Calculated properties

- thallium silver telluride Tl3AgTe2 [P21/c, #14]: r²SCAN+rVV10 rigidity modulus 10 GPa, Young's modulus E 28 GPa
- sodium magnesium ruthenium oxide Na3MgRu2O6 [P-1, #2]: DFT (r2SCAN) VB1–VB2 splitting in the spin channel of the VBM 0.11 eV
- Ba2GaSbO [P21/m, #11]: r²SCAN+rVV10 Ba 5p orbital occupancy per atom 5.9, centroid of the occupied Ba 5p PDOS (E_VBM = 0) -13.68 eV, Ga 4s orbital occupancy per atom 1.4, centroid of the occupied Ga 4s PDOS (E_VBM = 0) -5.27 eV, Ga 4p orbital occupancy per atom 1.8, centroid of the occupied Ga 4p PDOS (E_VBM = 0) -2.62 eV
- Se-on-P substitutional defect at the interface of In0.5Al0.5P on (001)-oriented In0.5Ga0.5P, sheet concentration of 1.55×10¹⁴ atoms/cm²: DFT (r2SCAN) segregation energy E_seg from the In0.5Ga0.5P interior 0.04 eV, segregation energy E_seg from the In0.5Al0.5P interior -0.04 eV, partitioning energy (bulk In0.5Al0.5P minus bulk In0.5Ga0.5P) 0.08 eV
- SrZnSbH [P4/nmm, #129]: DFT (r2SCAN) average atomic basin volume of strontium from Bader analysis 19.6 Å3, average atomic basin volume of zinc from Bader analysis 16.6 Å3, average atomic basin volume of antimony from Bader analysis 37.3 Å3, average atomic basin volume of hydrogen from Bader analysis 12.4 Å3
- lithium magnesium palladium hydride Li3MgPd2H12 [P-4m2, #115], spin-orbit: if heavy: isotropic Eliashberg theory in r²SCAN superconducting transition temperature from isotropic Eliashberg theory 23.9 K
- Zn0.51In0.33Mg0.16O1.16 glass: r²SCAN+rVV10 (remark: a learned potential made the glass; this method failed its lab check; its conductivities tend to be low) κ_AF(600 K) 0.857 W/mK
- SrCo2Al3 intermetallic [P6/mmm, #191]: DFT (LDA) theoretical band gap E_g 0.00 eV
- niobium zinc nitride Nb3ZnN [Cmcm, #63]: DFT (r2SCAN) stiffness matrix element C11 307 GPa, stiffness matrix element C12 190 GPa, stiffness matrix element C13 160 GPa, stiffness matrix element C22 291 GPa, stiffness matrix element C23 127 GPa, stiffness matrix element C33 369 GPa
- lanthanum palladium phosphide La2Pd3P [Fmmm, #69]: DFT (r2SCAN) color coordinate L* 73, CIELAB a* (+ red, − green) 2, b* 1, C* value in CIELAB color space 2
- FePd4 intermetallic [I4/m, #87]: DFT (r2SCAN) bulk modulus K 184 GPa
- potassium zinc tin selenide K2ZnSnSe4 [P4/nbm, #125]: DFT (r2SCAN) ΔH_f -1.00 eV per atom
- cerium rhodium silicide Ce2Rh3Si5 [Ibam, #72]: DFT (r2SCAN) Si 3p orbital occupancy per atom 2.6, centre of gravity of the occupied Si 3p states with respect to the Fermi energy -3.69 eV
- Pb2ZrTiO6 (PZT 50/50) [R3m, #160]: DFT (r2SCAN) spontaneous polarization P_s 75.0 μC/cm2, upper limit of the energy barrier to polarisation reversal 24.7 meV per atom, polar well depth ΔE per atom (upper bound) 24.7 meV per atom, upper limit of the intrinsic coercive field 6.0 MV/cm, energy of the nonpolar reference structure relative to the polar phase 24.7 meV per atom [expt.: PbZr0.5Ti0.5O3 (alloy): spontaneous polarisation = 35.7 μC/cm² (film, on platinum, annealed at 700 C)]
- Pd5Zn2In intermetallic [I4/mmm, #139]: DFT (r2SCAN) average imaginary part of the interband relative permittivity (800–2500 nm) 34
- Zn8GaAl2 intermetallic [C2/m, #12]: DFT (r2SCAN) ħω_p 10.27 eV, v_F,rms 14.8 ×10⁵ m/s, ρ_0 × λ 7.14 ×10⁻¹⁶ Ω m², minimum plasma energy ħω_p 9.55 eV, max. plasma freq. 10.80 eV, best-axis ρλ 6.45 ×10⁻¹⁶ Ω m²